Formula, Space group, Functional, Remark, Result
RuCoNiCu2Al5, "Amm2, #38", DFT-HSE06, another spin order may be lower, total spin moment 0.81 μB/formula unit
NaCo5O8, "R-3m, #166", DFT-PBE, -, total magnetic moment 0.00 μB per formula unit
MnNiSn, P63/mmc, HISS, another spin order may be lower, net magnetic moment 4.17 μB per formula unit
CaCe2N3, "P63/mmc, #194", DFT-r2SCAN, the magnetic order is undecided, total magnetic moment per formula unit 0.00 μB
disodium telluride, "P63/mmc, #194", HSE06+D3, -, magnetic moment 0.00 μB/formula unit
ErNi2Ge2, "I4/mmm, #139", DFT-HSE06, other calculations of this phase find no net moment, total spin moment 3.08 μB/formula unit
Sr8Mn3N8, "C2/m, #12", DFT-r2SCAN, -, total magnetic moment per formula unit 1.00 μB
Mo2Si, "I4/mcm, #140", DFT-r2SCAN, -, magnetic moment 0.00 μB/formula unit
Ba3In2P4, "C2/c, #15", r2SCAN+rVV10, -, net moment 0.00 μB per formula unit
HgCdSnS4, I-4, r2SCAN+rVV10, -, total spin moment per formula unit 0.00 μB
matlockite (lead fluorochloride), -, r2SCAN+rVV10, -, total magnetic moment 0.00 μB per formula unit
Ba3SnO, "Cmcm, #63", DFT-r2SCAN, -, total spin moment 0.00 μB per formula unit
CoPt, P-3m1, DFT-PBEsol, other calculations of this phase find no net moment, total spin moment per formula unit 2.08 μB
Ag8ScAs7Se16, P-1, r2SCANh, -, magnetic moment 0.00 μB/formula unit
Na2MnSnS4, "I-4, #82", vdW-DF-cx, -, net moment 0.00 μB/formula unit
BaRhPdInPb, "P4/nmm, #129", DFT-r2SCAN, -, net moment per formula unit 0.00 μB